r²SCAN+SOC predicts that conduction electrons in Al2 Ca1 Ge2 (space group P-3m1, no. 164) (remark: The undoped crystal's own electrons and holes change the coefficient by 10 μV/K or more up to 10²⁰ per cm³ at 300 K, up to 10²⁰ at 600 K and up to 10²⁰ at 900 K, and the second set's often at heavier doping and lower temperature too. Those values hang on the overlap, and on giving electrons and holes the same relaxation time. r2SCAN can close a real gap. HSE06 gives these bands no gap) has a Seebeck coefficient at 600 K (doping 1e+18 per cm³) of -65 μV/K, a Seebeck coefficient at 600 K (doping 1e+19 per cm³) of -67 μV/K, a Seebeck coefficient at 600 K (doping 1e+20 per cm³) of -84 μV/K and a Seebeck coefficient at 600 K (doping 1e+21 per cm³) of -57 μV/K.
r²SCAN+SOC gives conduction electrons in dibismuth trimolybdenum dodecaoxide (Bi2Mo3O12) (space group P2_1/c, no. 14) a Seebeck coefficient at 600 K (doping 1e+18 per cm³) of -714 μV/K, a Seebeck coefficient at 600 K (doping 1e+19 per cm³) of -516 μV/K, a Seebeck coefficient at 600 K (doping 1e+20 per cm³) of -319 μV/K and a Seebeck coefficient at 600 K (doping 1e+21 per cm³) of -132 μV/K.
HSE06+SOC gives p-type carriers in Na4 O5 Te1 (space group P-1, no. 2) (remark: The holes are so heavy that they may hop rather than move in bands, which the calculation assumes) a Seebeck coefficient at 600 K (doping 1e+18 per cm³) of 858 μV/K, a Seebeck coefficient at 600 K (doping 1e+19 per cm³) of 660 μV/K, a Seebeck coefficient at 600 K (doping 1e+20 per cm³) of 462 μV/K and a Seebeck coefficient at 600 K (doping 1e+21 per cm³) of 263 μV/K.
r²SCAN+SOC gives p-type carriers in calcium titanium oxide (CaTiO3) (space group Imma, no. 74) a Seebeck coefficient at 600 K (doping 1e+18 per cm³) of 746 μV/K, a Seebeck coefficient at 600 K (doping 1e+19 per cm³) of 548 μV/K, a Seebeck coefficient at 600 K (doping 1e+20 per cm³) of 352 μV/K and a Seebeck coefficient at 600 K (doping 1e+21 per cm³) of 175 μV/K.
HSE06+SOC gives conduction electrons in Rh1 S1 Sn1 (space group P2_1/c, no. 14) a Seebeck coefficient at 600 K (doping 1e+18 per cm³) of 84 μV/K, a Seebeck coefficient at 600 K (doping 1e+19 per cm³) of -484 μV/K, a Seebeck coefficient at 600 K (doping 1e+20 per cm³) of -338 μV/K and a Seebeck coefficient at 600 K (doping 1e+21 per cm³) of -152 μV/K.
r²SCAN+SOC predicts that p-type carriers in β-cristobalite silicon dioxide (space group Fd-3m, no. 227) has a Seebeck coefficient at 600 K (doping 1e+18 per cm³) of 816 μV/K, a Seebeck coefficient at 600 K (doping 1e+19 per cm³) of 618 μV/K, a Seebeck coefficient at 600 K (doping 1e+20 per cm³) of 419 μV/K and a Seebeck coefficient at 600 K (doping 1e+21 per cm³) of 221 μV/K.
HSE06+SOC gives p-type carriers in anatase titania a Seebeck coefficient at 600 K (doping 1e+18 per cm³) of 783 μV/K, a Seebeck coefficient at 600 K (doping 1e+19 per cm³) of 585 μV/K, a Seebeck coefficient at 600 K (doping 1e+20 per cm³) of 389 μV/K and a Seebeck coefficient at 600 K (doping 1e+21 per cm³) of 207 μV/K.
r²SCAN+SOC gives p-type carriers in Pd1 Se6 Ta2 (space group C2/m, no. 12) (remark: The undoped crystal's own electrons and holes change the coefficient by 10 μV/K or more up to 10²⁰ per cm³ at 300 K, up to 10²⁰ at 600 K and up to 10²¹ at 900 K, and the second set's often at heavier doping and lower temperature too. Those values, of which some even have their sign reversed, hang on the overlap, and on giving electrons and holes the same relaxation time. r2SCAN can close a real gap) a Seebeck coefficient at 600 K (doping 1e+18 per cm³) of -15 μV/K, a Seebeck coefficient at 600 K (doping 1e+19 per cm³) of -15 μV/K, a Seebeck coefficient at 600 K (doping 1e+20 per cm³) of -12 μV/K and a Seebeck coefficient at 600 K (doping 1e+21 per cm³) of 8 μV/K.
HSE06+SOC gives conduction electrons in Ge2 O5 Sr1 (space group C2/c, no. 15) a Seebeck coefficient at 600 K (doping 1e+18 per cm³) of -448 μV/K, a Seebeck coefficient at 600 K (doping 1e+19 per cm³) of -254 μV/K and a Seebeck coefficient at 600 K (doping 1e+20 per cm³) of -94 μV/K.
HSE06+SOC gives conduction electrons in famatinite Cu3SbS4 (space group I-42m, no. 121) a Seebeck coefficient at 600 K (doping 1e+18 per cm³) of -236 μV/K, a Seebeck coefficient at 600 K (doping 1e+19 per cm³) of -331 μV/K, a Seebeck coefficient at 600 K (doping 1e+20 per cm³) of -166 μV/K and a Seebeck coefficient at 600 K (doping 1e+21 per cm³) of -57 μV/K.
HSE06+SOC gives electrons in ZnAl2TeSe3 (space group P1) a Seebeck coefficient at 600 K (doping 1e+18 per cm³) of -429 μV/K, a Seebeck coefficient at 600 K (doping 1e+19 per cm³) of -243 μV/K and a Seebeck coefficient at 600 K (doping 1e+20 per cm³) of -120 μV/K.
HSE06+SOC gives conduction electrons in cesium strontium chloride (CsSrCl3) (space group P4/mbm, no. 127) a Seebeck coefficient at 600 K (doping 1e+18 per cm³) of -469 μV/K, a Seebeck coefficient at 600 K (doping 1e+19 per cm³) of -274 μV/K and a Seebeck coefficient at 600 K (doping 1e+20 per cm³) of -107 μV/K.
r²SCAN+SOC gives holes in Mg6Ge2Si (space group Immm) (remark: The undoped crystal's own electrons and holes change the coefficient by 10 μV/K or more up to 10¹⁹ per cm³ at 600 K and up to 10²⁰ at 900 K, and the second set's often at heavier doping and lower temperature too. Those values, of which some even have their sign reversed, hang on the gap, and on giving electrons and holes the same relaxation time. r2SCAN usually makes a gap too narrow. HSE06 gives these bands a gap of 0.47 eV) a Seebeck coefficient at 600 K (doping 1e+18 per cm³) of 113 μV/K, a Seebeck coefficient at 600 K (doping 1e+19 per cm³) of 408 μV/K, a Seebeck coefficient at 600 K (doping 1e+20 per cm³) of 244 μV/K and a Seebeck coefficient at 600 K (doping 1e+21 per cm³) of 89 μV/K.
r²SCAN+SOC gives electrons in Al2(PO4)(OH)3 (space group C2/m) a Seebeck coefficient at 600 K (doping 1e+18 per cm³) of -492 μV/K, a Seebeck coefficient at 600 K (doping 1e+19 per cm³) of -296 μV/K and a Seebeck coefficient at 600 K (doping 1e+20 per cm³) of -122 μV/K.
r²SCAN+SOC predicts that holes in La2Si4CN6 (space group Pnma) has a Seebeck coefficient at 600 K (doping 1e+18 per cm³) of 664 μV/K, a Seebeck coefficient at 600 K (doping 1e+19 per cm³) of 466 μV/K, a Seebeck coefficient at 600 K (doping 1e+20 per cm³) of 272 μV/K and a Seebeck coefficient at 600 K (doping 1e+21 per cm³) of 104 μV/K.
HSE06+SOC gives conduction electrons in zirconium sulphate (Zr(SO4)2) (space group Pnma, no. 62) a Seebeck coefficient at 600 K (doping 1e+18 per cm³) of -731 μV/K, a Seebeck coefficient at 600 K (doping 1e+19 per cm³) of -533 μV/K, a Seebeck coefficient at 600 K (doping 1e+20 per cm³) of -335 μV/K and a Seebeck coefficient at 600 K (doping 1e+21 per cm³) of -139 μV/K.